Calculated properties

compound  space group  theory  result
U3Hf5C8  C2/m  DFT (PBEsol)  volume of the unit cell (64 atoms) 844.8 Å³
Ni11Fe4S16  P3m1, no. 156  r2SCAN meta-GGA  volume of the conventional unit cell (Z = 1) 454.8 Å³; volume per atom 14.67 Å³
K4ZnAsP  R3m  DFT (PBEsol)  unit cell volume (hexagonal axes) 723.7 Å³; number of atoms in the cell 21
4H-elemental silicon  -  DFT (PBE)  cell volume 163.4 Å³; number of atoms in the cell 8
Ge5Se4S  C2/m  r²SCAN+rVV10  unit-cell volume 935.6 Å³; number of atoms in the cell 40; volume per atom 23.39 Å³
InAl4P5  Imm2, no. 44  PET-OMat-S (machine-learned potential)  conventional cell volume 436.9 Å³; number of formula units Z 2
CsGaH4  F-43m, no. 216  PBEsol+D3(BJ)  unit cell volume (24 atoms) 426.3 Å³
Na  Im-3m  DFT (PBEsol)  unit cell volume 72.62 Å³; number of atoms in the cell 2
Rb2Tl8S5  P1, no. 1  r²SCAN+rVV10  volume of the conventional unit cell (15 atoms) 450.8 Å³
Ba4MoMn3O12  Im-3m, no. 229  PBE+U  unit cell volume (Z = 2) 529.6 Å³
FeScF6  Fm-3m, no. 225  r2SCAN meta-GGA  conventional cell volume (Z = 4) 490.6 Å³; volume per atom 15.33 Å³
CoGa6O  R-3m, no. 166  r2SCAN meta-GGA  unit-cell volume (hexagonal axes) 433.7 Å³; number of atoms in the cell 24; volume per atom 18.07 Å³